Computed values

[HSE06] PbLuCuSe3 (Cmcm): magnetic moment per formula unit = 0.00 μB
[r2SCAN+U] Sr4Mg3CdCo4P8O32 (P1, triclinic): magnetic moment per formula unit = 0.00 μB
[r²SCAN] FeCu4Ge2S7 (C2, monoclinic): magnetic moment per formula unit = 0.00 μB
[HSEsol] AlCuSiSe4 (P222, orthorhombic): magnetic moment per formula unit = 0.00 μB
[HSE06] Ca2CN2F2 (P2/m, monoclinic): magnetic moment per formula unit = 0.00 μB
[r²SCAN] cadmium niobate (Cd2Nb2O7) (I-42d, tetragonal): magnetic moment per formula unit = 0.00 μB
[r²SCAN] TiP2Se3S3 (P1, triclinic): magnetic moment per formula unit = 0.00 μB
[HISS] PbSnNi2O6 (R3, rhombohedral) (remark: other calculations of this phase find no net moment): magnetic moment per formula unit = 4.0 μB
[r²SCAN] BeW2B2 (Cmmm, orthorhombic): magnetic moment per formula unit = 0.00 μB
[r²SCAN] magnesium dioxide (MgO2) (Pa-3, cubic): magnetic moment per formula unit = 0.00 μB
[GGA-PBEsol] TmKS2 (R-3m, rhombohedral) (remark: other calculations of this phase find no net moment): magnetic moment per formula unit = 1.98 μB
[r2SCAN+rVV10] PdNdI (P-3m1, trigonal) (remark: 4f moments left out): magnetic moment per formula unit = 0.00 μB
[r²SCAN] Bi2P3N7 (P-42_1m, tetragonal): magnetic moment per formula unit = 0.00 μB
[WC] MnKCsF2Cl4 (I-4m2, tetragonal) (remark: another spin order may be lower): magnetic moment per formula unit = 3.00 μB
[HSEsol] GaCd5Mg12Se6S12 (Cm, monoclinic): magnetic moment per formula unit = 0.00 μB
[r²SCAN] RhZrSb (F-43m, cubic): magnetic moment per formula unit = 0.00 μB
[HSE06] Ta2Si2O7 (Cmc2_1, orthorhombic): magnetic moment per formula unit = 0.00 μB
[LDA] Fe2Ba2AgN3 (Cc, monoclinic): magnetic moment per formula unit = 0.00 μB
[rev-vdW-DF2] ScSbSe3 (R3m, rhombohedral): magnetic moment per formula unit = 0.00 μB
[r²SCAN] Ni8MgCa3 (R3m, rhombohedral): magnetic moment per formula unit = 1.83 μB
[r²SCAN] ErMn6Ge6 (P6/mmm) (remark: 4f moments left out): magnetic moment per formula unit = 0.00 μB
[r²SCAN] Sn3RuMn12 (Im-3m, cubic): magnetic moment per formula unit = 0.00 μB
[r²SCAN] Si2B2O7 (Cm, monoclinic): magnetic moment per formula unit = 0.00 μB
[r²SCAN] Ca2BiScGe2O9 (P21/c): magnetic moment per formula unit = 0.00 μB
[r2SCAN+rVV10] NiAs-type MgPo (P63/mmc): magnetic moment per formula unit = 0.00 μB
[r²SCAN] GaZnMg14 (P-6m2, hexagonal): magnetic moment per formula unit = 0.00 μB
[r²SCAN] AlZnTa (Cmcm, orthorhombic): magnetic moment per formula unit = 0.00 μB
[vdW-DF3-opt2] Cr3B4 (Immm, orthorhombic): magnetic moment per formula unit = 0.00 μB
[r²SCAN] V3BC (Cmcm): magnetic moment per formula unit = 0.00 μB
[GGA-PBE] MnCdSeTe (R3m, rhombohedral) (remark: not the ground state): magnetic moment per formula unit = 5.0 μB
[TM] GaCoU (P-62m, hexagonal): magnetic moment per formula unit = 1.34 μB
[GGA-PBEsol] Sc2YO4 (Cmcm, orthorhombic): magnetic moment per formula unit = 0.00 μB